Simulation summary

Calculations on iron hopping between interstitial positions in YOF (rhombohedral, singly positive, unpaired electrons: 3) with RPA+ on r2SCAN's orbitals (remark: this method missed its lab check) yield an Em in the (0 0 1) plane of 2.58 eV. Calculations on Si migration by the vacancy mechanism in HfO2 in Pca21 (polar orthorhombic, on Hf's site, paired with a vacancy of Hf, charge -4) with DFT-r2SCAN yield a migration energy barrier along the [1 0 0] direction of 3.43 eV, an energy of the highest saddle point for an impurity jump of 2.68 eV, an upper bound on the migration barrier in the (0 1 0) plane of 3.52 eV and an upper bound on the 3D migration barrier of 4.38 eV. With RPA+ on r2SCAN's orbitals, we obtain for Zn migration by the interstitial mechanism in BN (hexagonal, charge 0) (remark: this method missed its lab check) an Em in the (0 0 1) plane of 0.08 eV.